Simulation summary

* TlVO₂(SO₄)·3H₂O (space group P2₁, monoclinic): r2SCAN elastic constant C46 -1.8 GPa